First-principles data

With r2SCAN, we obtain for Sc₅CuZn₄ (P4/mmm) (remark: metallic, and in good metals electrons carry most of the heat) a bulk over shear modulus of 1.68, a longitudinal sound speed of 5.50 km/s, a transverse sound speed of 3.17 km/s, a mean sound speed of 3.52 km/s, a Debye temperature of 399 K and a minimum lattice thermal conductivity of 0.95 W/(m K).